formula, symmetry, method, splitting of the top two valence bands [eV]
Tl3BSe3, P21/m, r2SCAN+rVV10, 0.21
SrCa4O5, C2/m, r2SCAN, 0.00
C13H12AgN3O3, P-1, r2SCAN+rVV10, 0.08
Rb2PdF6, P63mc, r2SCAN, 0.00
C17H19ClN2O3, C2, r2SCAN+rVV10, 0.13
LiGaSi2O6, C2/c, r2SCAN, 0.07
KNaF2, R-3m, r2SCAN, 0.00
Ca2GaGeN, P21/m, r2SCAN, 0.62
HgInSeBr, P3m1, r2SCAN+rVV10, 0.67
RbDy2CuSeS3, Cmcm, r2SCAN, 0.13
Ag5ScF8, I-4, r2SCAN, 0.40
Ac2Te2S, Cmc21, r2SCAN+rVV10, 0.07
CsK3Zn2Sn2, Pm, r2SCAN, 0.42
C12H14CaN4O8, C2/c, r2SCAN+rVV10, 0.00
K3CdIn3Br8, R-3m, r2SCAN+rVV10, 0.01
Pb2Ge(SeO3)4, P21/c, r2SCAN, 0.00